First-principles data

Y$_{3}$ScO$_{6}$ (R3, No. 146) was studied in r2SCAN+rVV10, where its cell volume V (hexagonal axes) equals 408.9 Å³ and its number of formula units Z equals 3.